Calculated properties

| Crystal | Symmetry | Case | Functional | Longitudinal modulus, as AMSET was given it [GPa] |
|---|---|---|---|---|
| Bi1 S4 Tl1 | P4/nbm | temperature: 900, bands: hse06, carriers: electrons, doping: 19 | strained cells' stresses (r2SCAN+rVV10) | 77 |
| BiRhTe | P213 | temperature: 600, bands: hse06, carriers: holes, doping: 19 | strained cells' stresses (r2SCAN+rVV10) | 190 |
| PbBi2Te4 | R-3m | temperature: 600, bands: hse06, carriers: holes, doping: 19 | strained cells' stresses (r2SCAN+rVV10) | 62 |
| Rb2HgSnTe4 | I-42m | - | strained cells' stresses (r2SCAN) | 30 |